DFT results

rock-salt GdO was studied in r2SCAN, where its unit cell volume equals 115.8 Å³, its number of atoms in the cell equals 8 and its volume per atom equals 14.47 Å³.
KSrP in Pnma was studied in r2SCAN, where its unit cell volume (12 atoms) equals 383.0 Å³.
Within r2SCAN, the Ta-Pd-Ag compound TaPdAg in No. 129 is found to have a unit cell volume (6 atoms) of 100.2 Å³ and a volume per atom of 16.70 Å³.
Within r2SCAN, Sr2CuO2Se in P4/mmm is found to have a unit cell volume (Z = 1) of 106.4 Å³ and a volume per atom of 17.73 Å³.
Within r2SCAN+rVV10, the yttrium bismuth iridium selenide YBiIrSe5 in No. 11 is found to have a unit cell volume (64 atoms) of 1590 Å³ and a volume per atom of 24.84 Å³.
Within r2SCAN+rVV10, Ba4Ti3O10 in Fmm2 is found to have a unit cell volume (Z = 4) of 937.7 Å³.
the hafnium zirconium oxide HfZrO4 in No. 5 was studied in SevenNet-l3i5 (machine-learned potential), where its unit cell volume equals 552.6 Å³ and its number of atoms in the cell equals 48.
Within LDA, NaCl-type SrO is found to have a unit cell volume (8 atoms) of 130.0 Å³.
PbGe2S6 in No. 43 was studied in PBEsol, where its unit cell volume equals 1950 Å³, its number of formula units Z equals 8 and its volume per atom equals 27.08 Å³.
Within PET-OMAD-S (machine-learned potential), Sc3Si6N11 in No. 100 is found to have a unit cell volume of 453.1 Å³ and a number of atoms in the cell of 40.
the lanthanum tin technetium oxide La12Sn3TcO24 in No. 148 was studied in r2SCAN, where its unit cell volume (hexagonal axes, Z = 3) equals 2080 Å³ and its volume per atom equals 17.33 Å³.
Within r2SCAN+D3(BJ), Sn2VSSe5 in No. 156 is found to have a unit cell volume (9 atoms) of 215.0 Å³.
NbP in Fm-3m was studied in LDA (remark: doubtful: the pseudopotential, basis or grid may have caused an error), where its unit cell volume equals 126.4 Å³ and its number of atoms in the cell equals 8.
Within PET-OMAD-S (machine-learned potential), the magnesium germanide Mg2Ge in No. 129 is found to have a unit cell volume (Z = 2) of 121.4 Å³.
the Ta-Al-Sn compound Ta4AlSn in No. 97 was studied in MACE-MPA-0 (machine-learned potential), where its unit cell volume equals 222.6 Å³, its number of atoms in the cell equals 12 and its volume per atom equals 18.55 Å³.
layered LiTiO2 in R-3m was studied in PET-OMAD-S (machine-learned potential), where its unit cell volume (hexagonal axes) equals 106.4 Å³ and its number of formula units Z equals 3.